Simulation summary

Formula  Space group  Functional  Remark  Result
Sc5Ga3  I4/mcm  r2SCAN+rVV10  the magnetic order is undecided  total spin moment 0.76 μB/formula unit
Hf3TeSe2S3  Cmc21, orthorhombic  r2SCAN+rVV10  -  total magnetic moment 0.00 μB per formula unit
Cs4InI5  I4, tetragonal  r2SCAN+rVV10  -  total magnetic moment 0.00 μB/formula unit
LiZr2N2Br2  R-3m  rev-vdW-DF2  -  total magnetization per formula unit 0.00 μ_B
Pb2Zr4N3  P-3m1  r²SCAN  -  total magnetic moment 0.00 μB per formula unit
TlCdCrI6  P312, trigonal  LDA  another spin order may be lower  total spin moment 3.00 μB per formula unit
RbPb2Br5  I4/mcm, tetragonal  r2SCAN+rVV10  -  net magnetic moment 0.00 μB/formula unit
CrGa2Se4  P-3m1, trigonal  HSE  -  net moment per formula unit 3.95 μB
NiTiSiO5  C2/m, monoclinic  r2SCAN+U  -  magnetic moment 0.00 μB per formula unit
NbCo  P-6m2  LDA  -  total spin moment 0.35 μB per formula unit
K3Cu3NiF12  R-3m, rhombohedral  r²SCAN  -  magnetic moment per formula unit 2.00 μB
Na5O(OH)3  Cm, monoclinic  r²SCAN  -  total magnetic moment 0.00 μB/formula unit
ScZr3Ru4Te4  P-43m, cubic  r²SCAN  -  total spin moment per formula unit 0.00 μB
RhBO3  R-3c, rhombohedral  PBE0  -  net magnetic moment 0.00 μB/formula unit
BiRu2O5  P21, monoclinic  r2SCAN+rVV10  -  net magnetic moment 0.13 μB per formula unit
LiAl(CN2)2  C2/m, monoclinic  GGA-PBEsol  -  net moment 0.00 μB/formula unit